We ran r2SCAN on barium iron oxide (BaFe2O3) (I4_1/amd) and found that its unit-cell volume is 367.7 Å³ and its number of formula units Z is 4.

We ran r2SCAN+D3(BJ)+SOC on copper hafnium arsenide (Cu2HfAs2) (P-3m1) and found that its cell volume V is 83.06 Å³ and its number of formula units Z is 1.

We ran PBEsol on LiAgMgTe2 (C2/m) and found that its unit-cell volume (Z = 2) is 277.4 Å³ and its volume per atom is 27.74 Å³.

We ran PBEsol on KNaSiF6 (potassium sodium hexafluorosilicate) (P312) and found that its unit cell volume (Z = 1) is 137.7 Å³.

When intermetallic Nb4Pt3Rh (Pmmm) is calculated with PET-OMat-S (machine-learned potential), the volume of the unit cell is 130.9 Å³, the number of formula units Z is 1 and the volume per atom is 16.37 Å³.

When Li3MgBe2P3 (I4mm) is calculated with r2SCAN, the unit cell volume is 254.0 Å³, the number of atoms in the cell is 18 and the volume per atom is 14.11 Å³.

When intermetallic Hf2V2WMo (C2/m) is calculated with SevenNet-0 (machine-learned potential), the unit-cell volume is 208.8 Å³, the number of atoms in the cell is 12 and the volume per atom is 17.40 Å³.

When CaNaSCl (R3m) is calculated with rVV10, the unit cell volume (hexagonal axes) is 291.8 Å³ and the number of atoms in the cell is 12.

We ran r2SCAN on Li2Si2O5 (lithium disilicate) (Ccc2) and found that its volume of the unit cell is 406.1 Å³ and its number of formula units Z is 4.

When intermetallic Sr2AgSn (C2) is calculated with r2SCAN, the unit cell volume is 267.4 Å³ and the number of atoms in the cell is 8.

When intermetallic TiNb (P3m1) is calculated with PBEsol, the conventional cell volume is 103.7 Å³, the number of atoms in the cell is 6 and the volume per atom is 17.28 Å³.

When wolframite-type scandium tantalate is calculated with PET-OMat-S (machine-learned potential), the unit cell volume (Z = 2) is 143.5 Å³ and the volume per atom is 11.96 Å³.

We ran r2SCAN+U on magnesium scandium gallium oxide (MgScGaO4) (P2/c) and found that its unit-cell volume is 155.3 Å³ and its number of atoms in the cell is 14.

When CV2 (Pbcn) is calculated with PBEsol, the cell volume (12 atoms) is 127.3 Å³.

We ran MS1 on Cd2Al2O5 (Ima2) and found that its volume of the conventional unit cell (Z = 4) is 405.5 Å³.

We ran LDA on potassium carbide (KC) (Immm) and found that its conventional cell volume is 192.6 Å³ and its number of atoms in the cell is 8.